{"compound": "LuPS₄(100) slab", "space_group": "P2₁/c, #14", "system": "terminated by S over S and S", "method": "r2SCAN+rVV10", "E_cleav [meV Å⁻²]": 16.0, "mean of the two principal surface stresses (tension positive) [N/m]": 0.0}
{"compound": "Al₂Si₄O₁₀(O₂)", "space_group": "P1̄, #2", "system": "(001) surface plane, terminated by 2 O over O", "method": "r2SCAN+rVV10", "E_cleav [meV Å⁻²]": 16.2, "mean of the two principal surface stresses (tension positive) [N/m]": -0.2}